Computed values

PET-MAD run on LaIrP [I41md, tetragonal] finished: thermal pressure coefficient at 300 K from a machine-learning potential = 3.71 MPa/K
PET-OMAD run on CoGaAl2O6 [R3, rhombohedral] finished: thermal pressure coefficient at 300 K from a machine-learning potential = 4.24 MPa/K